DFT results

LaAlHfO5 in C2/c / PBEsol / cell volume (Z = 4) 415.7 Å³ / volume per atom 12.99 Å³
AlInSbBi in Pmm2 / PBEsol / cell volume 133.1 Å³ / number of formula units Z 1
ordered Ga0.75Al0.25P0.25As0.75 in Pmm2 / r2SCAN / cell volume (8 atoms) 177.2 Å³
CaCuO2 in Cmcm / r2SCAN / cell volume (Z = 4) 199.3 Å³
BiNiSe in P3m1 / r2SCAN+rVV10 / cell volume 62.22 Å³ / number of atoms in the cell 3
LiFeMoO4Cl in P21/m / r2SCAN / cell volume 241.6 Å³ / number of atoms in the cell 16 / volume per atom 15.10 Å³
Li2ThBi2 in P-3m1 / r2SCAN / cell volume (5 atoms) 143.3 Å³
LiHf2N3 in Cmcm / r2SCAN / cell volume (24 atoms) 322.6 Å³